Calculated properties

With r²SCAN+rVV10, we obtain for SnSb₂Te₃ (#164) a shear modulus of 8 GPa and a Young's modulus of 24 GPa.
Calculations on D024 TiPt3 (P63/mmc) with r²SCAN yield a shear modulus of 114 GPa, a Young's modulus of 297 GPa, a Poisson ratio (ν) of 0.31, a mass per unit volume of 17.4 g cm⁻³, a bulk modulus B of 259 GPa and a universal anisotropy index A^U of 0.12.
With r²SCAN+U, we obtain for LaNiO₄ (#2) a shear modulus of 45 GPa and a Young's modulus of 119 GPa.
Experiment gives TmH2 (Fm-3m) a density of 8.61 g/cm³ (fluorite). With r²SCAN, we obtain for cubic thulium dihydride a shear modulus of 65.0 GPa, a Young's modulus of 159 GPa, a Poisson ratio (ν) of 0.22, a mass per unit volume of 8.77 g cm⁻³, a bulk modulus B of 95.0 GPa and a universal anisotropy index A^U of 0.51.
With r²SCAN, we obtain for B2 TiOs (Pm-3m) a shear modulus of 147 GPa, a Young's modulus of 372 GPa, a Poisson ratio (ν) of 0.27, a mass per unit volume of 13.5 g cm⁻³, a bulk modulus B of 264 GPa and a universal anisotropy index A^U of 0.14.
With r²SCAN, we obtain for CrMoP₂ (#194) a shear modulus of 105 GPa, a Young's modulus of 252 GPa, a Poisson ratio (ν) of 0.19, a mass per unit volume of 6.07 g cm⁻³, a bulk modulus B of 134 GPa and a universal anisotropy index A^U of 0.65.
With r²SCAN+rVV10, we obtain for AgHg2GaTe4 (I-42m) a shear modulus of 15.1 GPa, a Young's modulus of 40.7 GPa, a Poisson ratio (ν) of 0.35, a mass per unit volume of 6.98 g cm⁻³, a bulk modulus B of 46.1 GPa and a universal anisotropy index A^U of 0.99.
Calculations on AlGaHf₂ (#11) with r²SCAN yield a shear modulus of 75.9 GPa, a Young's modulus of 190 GPa, a Poisson ratio (ν) of 0.25, a mass per unit volume of 10.2 g cm⁻³, a bulk modulus B of 127 GPa and a universal anisotropy index A^U of 1.2.
When K2GeSe3 (P-1) is measured, the density is 3.48 g/cm³ (triclinic, directly measured density). Calculations on K₂GeSe₃ (#2) with r²SCAN+rVV10 yield a shear modulus of 8.6 GPa, a Young's modulus of 22.2 GPa, a Poisson ratio (ν) of 0.29, a mass per unit volume of 3.49 g cm⁻³, a bulk modulus B of 17.6 GPa and a universal anisotropy index A^U of 1.5.
Calculations on Ir₃La₆O (#36) with r²SCAN yield a shear modulus of 13.5 GPa, a Young's modulus of 37.9 GPa, a Poisson ratio (ν) of 0.40, a mass per unit volume of 8.37 g cm⁻³, a bulk modulus B of 63.6 GPa and a universal anisotropy index A^U of 5.0.
Calculations on NiK₂N₂H₂ (#12) with r²SCAN+rVV10 yield a shear modulus of 11 GPa and a Young's modulus of 30 GPa.
With r²SCAN, we obtain for CaGe2O5 (Pbam) a shear modulus of 92 GPa and a Young's modulus of 234 GPa.
With r²SCAN, we obtain for full-Heusler SnMnPd₂ a shear modulus of 36 GPa and a Young's modulus of 99 GPa.
With r²SCAN, we obtain for In₃Co₂Zr₃ (#189) a shear modulus of 64 GPa and a Young's modulus of 162 GPa.
Calculations on Fe₄Mn₃VTiSi₃ (#156) with r²SCAN yield a shear modulus of 161 GPa and a Young's modulus of 388 GPa.
Calculations on CrLa₆O₁₂ (#148) with r²SCAN yield a shear modulus of 49.4 GPa, a Young's modulus of 131 GPa, a Poisson ratio (ν) of 0.33, a mass per unit volume of 6.02 g cm⁻³, a bulk modulus B of 128 GPa and a universal anisotropy index A^U of 0.05.